Simulation summary

Compound & Space group & Method & Result \\
\hline
Ge$_2$HfO$_8$Sn & P$\bar{4}$m2, no. 115 & DFT-PBE & unit cell volume 132.0 Å³; number of formula units Z 1 \\
Lu$_3$O$_7$Ta & C222$_1$, no. 20 & DFT-r2SCAN & unit cell volume (Z = 4) 561.0 Å³ \\
CN$_3$Ti$_4$ & C2/m, no. 12 & DFT-PBE & unit cell volume (16 atoms) 155.5 Å³; volume per atom 9.720 Å³ \\
Cd2SiTe4 & I-42m & mBEEF & unit cell volume 500.9 Å³; number of atoms in the cell 14 \\
stannite Cu2HgSnSe4 & I-42m & SOGGA & volume of the unit cell 382.2 Å³; number of formula units Z 2 \\
AuGaTiZn & P$\bar{1}$, no. 2 & PET-OMAD-S (machine-learned potential) & cell volume (4 atoms) 61.46 Å³ \\
CuTi$_3$ & Pm$\bar{3}$m, no. 221 & optB88-vdW & unit cell volume 61.87 Å³; number of atoms in the cell 4; volume per atom 15.47 Å³ \\
stannite CdCu$_2$Se$_4$Sn & - & DFT-r2SCAN & volume of the unit cell (16 atoms) 393.3 Å³; volume per atom 24.58 Å³ \\
Ga$_2$O$_3$ & Immm, no. 71 & DFT-r2SCAN & cell volume V 102.2 Å³; number of atoms in the cell 10 \\
AsK$_4$PZn & R3m, no. 160 & DFT-r2SCAN & cell volume V (hexagonal axes) 740.8 Å³; number of formula units Z 3 \\
AuKS & Pnma, no. 62 & r²SCAN+SOC & unit-cell volume 371.7 Å³; number of atoms in the cell 12 \\
LaCuO2 & C2/m & MACE-MPA-0+D3(BJ) (machine-learned potential) & cell volume (Z = 2) 144.4 Å³; volume per atom 18.04 Å³ \\
IrNb$_2$Pd & P4/mmm, no. 123 & DFT-PBEsol & cell volume V 62.67 Å³; number of atoms in the cell 4 \\
La3AlB & Pm-3m & DFT-PBE & unit-cell volume 148.3 Å³; number of formula units Z 1 \\
AlGaOs & Fdd2, no. 43 & DFT-r2SCAN & cell volume V 334.1 Å³; number of formula units Z 8; volume per atom 13.92 Å³ \\
MnCuV2O7 & C2 & SevenNet-l3i5 (machine-learned potential) & conventional cell volume 290.0 Å³; number of formula units Z 2 \\